DFT results

Sr2As6O11 in P1, conduction electrons; HSE06+SOC; thermoelectric power at 600 K and a carrier density of 1e+18 cm⁻³: -700 μV K⁻¹; thermoelectric power at 600 K and a carrier density of 1e+19 cm⁻³: -502 μV K⁻¹; thermoelectric power at 600 K and a carrier density of 1e+20 cm⁻³: -304 μV K⁻¹; thermoelectric power at 600 K and a carrier density of 1e+21 cm⁻³: -110 μV K⁻¹
barium bismuth fluoride (BaBi2F12) in P-1, valence-band holes; r2SCAN+SOC (remark: The holes are so heavy that they may hop rather than move in bands, which the calculation assumes); thermoelectric power at 600 K and a carrier density of 1e+18 cm⁻³: 909 μV K⁻¹; thermoelectric power at 600 K and a carrier density of 1e+19 cm⁻³: 711 μV K⁻¹; thermoelectric power at 600 K and a carrier density of 1e+20 cm⁻³: 512 μV K⁻¹; thermoelectric power at 600 K and a carrier density of 1e+21 cm⁻³: 314 μV K⁻¹
barium yttrium iridium oxide (Ba3YIrO6) in R-3c, conduction electrons; HSE06+SOC; thermoelectric power at 600 K and a carrier density of 1e+18 cm⁻³: -718 μV K⁻¹; thermoelectric power at 600 K and a carrier density of 1e+19 cm⁻³: -520 μV K⁻¹; thermoelectric power at 600 K and a carrier density of 1e+20 cm⁻³: -324 μV K⁻¹; thermoelectric power at 600 K and a carrier density of 1e+21 cm⁻³: -148 μV K⁻¹
SrIn in Fdd2, electrons; HSE06+SOC; thermoelectric power at 600 K and a carrier density of 1e+18 cm⁻³: -65 μV K⁻¹; thermoelectric power at 600 K and a carrier density of 1e+19 cm⁻³: -67 μV K⁻¹; thermoelectric power at 600 K and a carrier density of 1e+20 cm⁻³: -79 μV K⁻¹; thermoelectric power at 600 K and a carrier density of 1e+21 cm⁻³: -70 μV K⁻¹
magnesium dititanate in Cmc2_1, conduction electrons; r2SCAN+SOC; thermoelectric power at 600 K and a carrier density of 1e+18 cm⁻³: -743 μV K⁻¹; thermoelectric power at 600 K and a carrier density of 1e+19 cm⁻³: -545 μV K⁻¹; thermoelectric power at 600 K and a carrier density of 1e+20 cm⁻³: -347 μV K⁻¹; thermoelectric power at 600 K and a carrier density of 1e+21 cm⁻³: -156 μV K⁻¹
GaAl2Te3 in C2/m, electrons; r2SCAN+SOC; thermoelectric power at 600 K and a carrier density of 1e+18 cm⁻³: -640 μV K⁻¹; thermoelectric power at 600 K and a carrier density of 1e+19 cm⁻³: -442 μV K⁻¹; thermoelectric power at 600 K and a carrier density of 1e+20 cm⁻³: -251 μV K⁻¹; thermoelectric power at 600 K and a carrier density of 1e+21 cm⁻³: -95 μV K⁻¹
SnBaGe3O9 in P-6c2, valence-band holes; HSE06+SOC; thermoelectric power at 600 K and a carrier density of 1e+18 cm⁻³: 776 μV K⁻¹; thermoelectric power at 600 K and a carrier density of 1e+19 cm⁻³: 578 μV K⁻¹; thermoelectric power at 600 K and a carrier density of 1e+20 cm⁻³: 379 μV K⁻¹; thermoelectric power at 600 K and a carrier density of 1e+21 cm⁻³: 180 μV K⁻¹
lanthanum silver oxide (LaAgO3) in Pbcm, conduction electrons; HSE06+SOC; thermoelectric power at 600 K and a carrier density of 1e+18 cm⁻³: -774 μV K⁻¹; thermoelectric power at 600 K and a carrier density of 1e+19 cm⁻³: -576 μV K⁻¹; thermoelectric power at 600 K and a carrier density of 1e+20 cm⁻³: -378 μV K⁻¹; thermoelectric power at 600 K and a carrier density of 1e+21 cm⁻³: -189 μV K⁻¹
lanthanum magnesium oxide (La2MgO4) in Cmce, conduction electrons; HSE06+SOC; thermoelectric power at 600 K and a carrier density of 1e+18 cm⁻³: -570 μV K⁻¹; thermoelectric power at 600 K and a carrier density of 1e+19 cm⁻³: -373 μV K⁻¹; thermoelectric power at 600 K and a carrier density of 1e+20 cm⁻³: -184 μV K⁻¹; thermoelectric power at 600 K and a carrier density of 1e+21 cm⁻³: -48 μV K⁻¹
ZnCo2Se4 in Fd-3m, electrons; HSE06+SOC; thermoelectric power at 600 K and a carrier density of 1e+18 cm⁻³: -727 μV K⁻¹; thermoelectric power at 600 K and a carrier density of 1e+19 cm⁻³: -531 μV K⁻¹; thermoelectric power at 600 K and a carrier density of 1e+20 cm⁻³: -334 μV K⁻¹; thermoelectric power at 600 K and a carrier density of 1e+21 cm⁻³: -148 μV K⁻¹
takedaite (tricalcium borate), valence-band holes; r2SCAN+SOC; thermoelectric power at 600 K and a carrier density of 1e+18 cm⁻³: 740 μV K⁻¹; thermoelectric power at 600 K and a carrier density of 1e+19 cm⁻³: 542 μV K⁻¹; thermoelectric power at 600 K and a carrier density of 1e+20 cm⁻³: 344 μV K⁻¹; thermoelectric power at 600 K and a carrier density of 1e+21 cm⁻³: 154 μV K⁻¹
B6C in R-3m, holes; r2SCAN+SOC (remark: The undoped crystal's own electrons and holes change the coefficient by 10 μV/K or more up to 10²¹ per cm³ at 300 K, up to 10²¹ at 600 K and up to 10²¹ at 900 K, and the second set's often at heavier doping and lower temperature too. Those values hang on the overlap, and on giving electrons and holes the same relaxation time. r2SCAN can close a real gap); thermoelectric power at 600 K and a carrier density of 1e+18 cm⁻³: 45 μV K⁻¹; thermoelectric power at 600 K and a carrier density of 1e+19 cm⁻³: 46 μV K⁻¹; thermoelectric power at 600 K and a carrier density of 1e+20 cm⁻³: 51 μV K⁻¹; thermoelectric power at 600 K and a carrier density of 1e+21 cm⁻³: 72 μV K⁻¹
SbN2F5 in Immm, electrons; HSE06+SOC; thermoelectric power at 600 K and a carrier density of 1e+18 cm⁻³: -626 μV K⁻¹; thermoelectric power at 600 K and a carrier density of 1e+19 cm⁻³: -428 μV K⁻¹; thermoelectric power at 600 K and a carrier density of 1e+20 cm⁻³: -237 μV K⁻¹; thermoelectric power at 600 K and a carrier density of 1e+21 cm⁻³: -88 μV K⁻¹
LuSBr in Pmmn, holes; HSE06+SOC; thermoelectric power at 600 K and a carrier density of 1e+18 cm⁻³: 586 μV K⁻¹; thermoelectric power at 600 K and a carrier density of 1e+19 cm⁻³: 390 μV K⁻¹; thermoelectric power at 600 K and a carrier density of 1e+20 cm⁻³: 210 μV K⁻¹; thermoelectric power at 600 K and a carrier density of 1e+21 cm⁻³: 90 μV K⁻¹
sodium tetratungstate in C2/m, valence-band holes; HSE06+SOC; thermoelectric power at 600 K and a carrier density of 1e+18 cm⁻³: 751 μV K⁻¹; thermoelectric power at 600 K and a carrier density of 1e+19 cm⁻³: 552 μV K⁻¹; thermoelectric power at 600 K and a carrier density of 1e+20 cm⁻³: 354 μV K⁻¹; thermoelectric power at 600 K and a carrier density of 1e+21 cm⁻³: 156 μV K⁻¹
Ga3Ag3SiSe8 in P-4, valence-band holes; r2SCAN+SOC; thermoelectric power at 600 K and a carrier density of 1e+18 cm⁻³: 706 μV K⁻¹; thermoelectric power at 600 K and a carrier density of 1e+19 cm⁻³: 508 μV K⁻¹; thermoelectric power at 600 K and a carrier density of 1e+20 cm⁻³: 310 μV K⁻¹; thermoelectric power at 600 K and a carrier density of 1e+21 cm⁻³: 118 μV K⁻¹
SnZn2SiAs4 in I-42m, valence-band holes; HSE06+SOC; thermoelectric power at 600 K and a carrier density of 1e+18 cm⁻³: 539 μV K⁻¹; thermoelectric power at 600 K and a carrier density of 1e+19 cm⁻³: 350 μV K⁻¹; thermoelectric power at 600 K and a carrier density of 1e+20 cm⁻³: 185 μV K⁻¹; thermoelectric power at 600 K and a carrier density of 1e+21 cm⁻³: 78 μV K⁻¹
barium aluminum selenide (BaAl2Se4) in Cccm, conduction electrons; HSE06+SOC; thermoelectric power at 600 K and a carrier density of 1e+18 cm⁻³: -519 μV K⁻¹; thermoelectric power at 600 K and a carrier density of 1e+19 cm⁻³: -324 μV K⁻¹; thermoelectric power at 600 K and a carrier density of 1e+20 cm⁻³: -162 μV K⁻¹
Y6BaSi3B6O24F2 in P3m1, valence-band holes; HSE06+SOC (remark: The holes are so heavy that they may hop rather than move in bands, which the calculation assumes); thermoelectric power at 600 K and a carrier density of 1e+18 cm⁻³: 847 μV K⁻¹; thermoelectric power at 600 K and a carrier density of 1e+19 cm⁻³: 649 μV K⁻¹; thermoelectric power at 600 K and a carrier density of 1e+20 cm⁻³: 450 μV K⁻¹; thermoelectric power at 600 K and a carrier density of 1e+21 cm⁻³: 250 μV K⁻¹
Sc2Se2S in C2/m, valence-band holes; r2SCAN+SOC (remark: The undoped crystal's own electrons and holes change the coefficient by 10 μV/K or more up to 10¹⁸ per cm³ at 900 K, and the second set's often at heavier doping and lower temperature too. Those values hang on the gap, and on giving electrons and holes the same relaxation time. r2SCAN usually makes a gap too narrow. HSE06 gives these bands a gap of 1.41 eV); thermoelectric power at 600 K and a carrier density of 1e+18 cm⁻³: 550 μV K⁻¹; thermoelectric power at 600 K and a carrier density of 1e+19 cm⁻³: 354 μV K⁻¹; thermoelectric power at 600 K and a carrier density of 1e+20 cm⁻³: 173 μV K⁻¹; thermoelectric power at 600 K and a carrier density of 1e+21 cm⁻³: 67 μV K⁻¹
Sc4Se5S in C2/m, conduction electrons; r2SCAN+SOC (remark: The undoped crystal's own electrons and holes change the coefficient by 10 μV/K or more up to 10²⁰ per cm³ at 300 K, up to 10²⁰ at 600 K and up to 10²⁰ at 900 K, and the second set's often at heavier doping and lower temperature too. Those values hang on the overlap, and on giving electrons and holes the same relaxation time. r2SCAN can close a real gap. HSE06 gives these bands a gap of 0.40 eV); thermoelectric power at 600 K and a carrier density of 1e+18 cm⁻³: -26 μV K⁻¹; thermoelectric power at 600 K and a carrier density of 1e+19 cm⁻³: -31 μV K⁻¹; thermoelectric power at 600 K and a carrier density of 1e+20 cm⁻³: -69 μV K⁻¹; thermoelectric power at 600 K and a carrier density of 1e+21 cm⁻³: -25 μV K⁻¹
calcium magnesium tungsten nitride (CaMg2WN4) in Pmn2_1, valence-band holes; HSE06+SOC; thermoelectric power at 600 K and a carrier density of 1e+18 cm⁻³: 827 μV K⁻¹; thermoelectric power at 600 K and a carrier density of 1e+19 cm⁻³: 628 μV K⁻¹; thermoelectric power at 600 K and a carrier density of 1e+20 cm⁻³: 431 μV K⁻¹; thermoelectric power at 600 K and a carrier density of 1e+21 cm⁻³: 238 μV K⁻¹
YN in P63/mmc, holes; r2SCAN+SOC; thermoelectric power at 600 K and a carrier density of 1e+18 cm⁻³: 522 μV K⁻¹; thermoelectric power at 600 K and a carrier density of 1e+19 cm⁻³: 327 μV K⁻¹; thermoelectric power at 600 K and a carrier density of 1e+20 cm⁻³: 155 μV K⁻¹; thermoelectric power at 600 K and a carrier density of 1e+21 cm⁻³: 75 μV K⁻¹
thorium iron phosphide (ThFe4P12) in Im-3, valence-band holes; r2SCAN+SOC (remark: The undoped crystal's own electrons and holes change the coefficient by 10 μV/K or more up to 10¹⁸ per cm³ at 900 K, and the second set's often at heavier doping and lower temperature too. Those values hang on the gap, and on giving electrons and holes the same relaxation time. r2SCAN usually makes a gap too narrow. HSE06 gives these bands a gap of 1.05 eV); thermoelectric power at 600 K and a carrier density of 1e+18 cm⁻³: 438 μV K⁻¹; thermoelectric power at 600 K and a carrier density of 1e+19 cm⁻³: 248 μV K⁻¹; thermoelectric power at 600 K and a carrier density of 1e+20 cm⁻³: 106 μV K⁻¹; thermoelectric power at 600 K and a carrier density of 1e+21 cm⁻³: 54 μV K⁻¹